Computed values

According to r2SCAN meta-GGA, monoclinic Pd5B (C2/m) has a magnetic moment of 0.00 μB/formula unit.
At the PBEsol+SOC level, tetragonal VFe (P4/mmm) (remark: another spin order may be lower) shows a magnetic moment of 1.59 μB/formula unit.
According to r²SCAN+rVV10, rhombohedral Ge3Ir2Te3 (R-3) has a magnetic moment of 0.00 μB/formula unit.
At the r²SCAN+rVV10 level, tetragonal MgCdGe2As4 (I-4) shows a magnetic moment of 0.00 μB/formula unit.